SnYP₂ (R-3m); linear response in r²SCAN; electron-phonon coupling λ: 0.56
Y2H5 (P4/mmm); linear response in PBEsol; electron-phonon coupling λ: 0.34
RhLi₂H₃ (Immm); linear response in PBEsol; electron-phonon coupling λ: 0.33
LuTe3 (Cmcm); linear response in PBEsol; electron-phonon coupling λ: 0.35
Ti₄CaN₅ (R-3m); linear response in PBEsol; electron-phonon coupling λ: 0.65
potassium hexaboride (Pm-3m); linear response in PBEsol; electron-phonon coupling λ: 0.30
Sn₃CuAs₄ (P-43m); linear response in r²SCAN; electron-phonon coupling λ: 0.67
Nb₂LiB₂ (P4/mbm); linear response in PBEsol; electron-phonon coupling λ: 0.54
NbTa₂ (I4/mmm); linear response in PBEsol; electron-phonon coupling λ: 0.99
CaZn (Cmcm); linear response in PBEsol; electron-phonon coupling λ: 0.40
WOsBe (Ima2); linear response in PBEsol; electron-phonon coupling λ: 0.53
NaCl-type PaP; linear response in PBEsol; electron-phonon coupling λ: 0.07